Computed values

Cd2TeSe in R3m by r2SCAN+rVV10 -> average frequency weighted by the Cd partial VDOS 97 cm^-1, average frequency weighted by the Te partial VDOS 110 cm^-1, average frequency weighted by the Se partial VDOS 139 cm^-1
skutterudite cobalt triarsenide in Im-3 by r²SCAN -> average phonon frequency ⟨ω⟩ 216 cm^-1, equivalent Debye temperature for the first phonon frequency moment 414 K, largest gap in the vibrational density of states (VDOS) 0 cm^-1, vibrational energy at 0 K 40.2 meV atom⁻¹, cv at 298 K 0.319 J/(g K)
MgMnSiO5 in P-1 by r2SCAN+U -> average frequency weighted by the Mg partial VDOS 268 cm^-1, average frequency weighted by the Mn partial VDOS 354 cm^-1, average frequency weighted by the Si partial VDOS 569 cm^-1, average frequency weighted by the O partial VDOS 510 cm^-1
CoCaTeO6 in C2 by r2SCAN+U -> average frequency weighted by the Ca partial VDOS 200 cm^-1, average frequency weighted by the Co partial VDOS 358 cm^-1, average frequency weighted by the Te partial VDOS 250 cm^-1, average frequency weighted by the O partial VDOS 475 cm^-1